Ce2Ni2Al3Si5 in Cm | PBEsol | volume of the conventional unit cell (24 atoms) 385.2 Å³ | volume per atom 16.05 Å³
hexagonal NiTe | vdW-DF-cx | unit cell volume (4 atoms) 71.86 Å³
Ge in Cmcm | r2SCAN+SOC | unit cell volume (4 atoms) 77.07 Å³
ZrMn2O6 in P-31m | HSE06 (remark: not the ground state) | unit cell volume 92.30 Å³ | number of atoms in the cell 9 | volume per atom 10.26 Å³
LaAg2Al3 in P6/mmm | r²SCAN | unit-cell volume 119.0 Å³ | number of formula units Z 1
Ti4FeCu3 in P4/mmm | PBEsol | conventional cell volume (Z = 1) 108.9 Å³
In2NAs in Pmn21 | r²SCAN | unit cell volume (8 atoms) 168.7 Å³
4H-ZnS in P63mc | PBEsol | conventional cell volume 153.9 Å³ | number of formula units Z 4